{"formula": "NiAg2Zn3", "sg": "Cmmm, No. 65", "xc": "DFT-r2SCAN", "DOS at the Fermi level [per eV per atom]": 0.34}
{"formula": "Nb3Pd2", "sg": "I4/mmm, No. 139", "xc": "DFT-r2SCAN", "DOS at the Fermi level [per eV per atom]": 0.79}
{"formula": "CeCu2Sn2", "sg": "P4/nmm, No. 129", "xc": "DFT-r2SCAN", "DOS at the Fermi level [per eV per atom]": 0.46}
{"formula": "ZrNiPtZn", "sg": "I-4m2, No. 119", "xc": "DFT-r2SCAN", "DOS at the Fermi level [per eV per atom]": 0.35}
{"formula": "La2Al3Ge", "sg": "P-6m2", "xc": "DFT-r2SCAN", "DOS at the Fermi level [per eV per atom]": 0.42}
{"formula": "Ta2NiAs", "sg": "Amm2, No. 38", "xc": "DFT-r2SCAN", "DOS at the Fermi level [per eV per atom]": 0.43}
{"formula": "Y3Pd3Ga", "sg": "C2/m, No. 12", "xc": "DFT-r2SCAN", "DOS at the Fermi level [per eV per atom]": 0.66}
{"formula": "In2Hf3S6", "sg": "C2/m, No. 12", "xc": "DFT-r2SCAN", "DOS at the Fermi level [per eV per atom]": 0.33}